First-principles data

Ti2V5Al (space group P4/mmm)
functional: DFT-PBEsol
shear modulus: 38 GPa
Young's modulus: 104 GPa

hexagonal Pd2Ge (space group P-62m)
functional: DFT-PBEsol
shear modulus: 44 GPa
Young's modulus: 121 GPa